Simulation summary

Task: estimate the r2SCAN result for V2CrIrN (P4/mmm).
Answer: magnetisation 0.037 T and spin polarisation at Fermi level -2 %

Task: estimate the r2SCAN+U result for Cu7Mn11O24 (C2/m).
Answer: magnetisation 0.96 T and spin polarisation at Fermi level 100 %

Q: What does r2SCAN+U give for NpPO4 (P21/c)?
A: The magnetisation is 0.31 T.

Q: What does r2SCAN give for ScTiCo2Sb2 (Pmn21)?
A: The magnetisation is 0.051 T and the spin polarisation at Fermi level is -37 %.